DFT results

At the PET-OMAD-S (machine-learned potential) level, LaSc$_{2}$S$_{4}$I (space group P4/mmm) shows a unit-cell volume of 239.6 Å³ and a number of formula units Z of 1.
At the rev-vdW-DF2 level, dibarium nitride (space group R$\bar{3}$m) shows a unit-cell volume (hexagonal axes, Z = 3) of 319.7 Å³.
According to DFT-r2SCAN, MnPd5In2 (space group Fmmm) has a unit-cell volume (32 atoms) of 516.8 Å³ and a volume per atom of 16.15 Å³.
According to DFT-r2SCAN, RuNi$_{2}$Si$_{6}$ (space group P$\bar{3}$m1) has a unit-cell volume of 122.1 Å³ and a number of atoms in the cell of 9.
At the PBE+D3(BJ) level, SnC7 (space group P-43m) shows a unit-cell volume (Z = 1) of 64.30 Å³.
At the r²SCAN+U level, FeIn3Ti2O10 (space group P21) shows a unit-cell volume of 365.8 Å³ and a number of atoms in the cell of 32.
At the PET-MAD-S 1.6 (machine-learned potential) level, InGa3PSbAs2 (space group Pmm2) shows a unit-cell volume of 199.5 Å³ and a number of atoms in the cell of 8.
According to DFT-HSE06, ScTeH (space group P$\bar{6}$m2) has a unit-cell volume (Z = 1) of 49.49 Å³.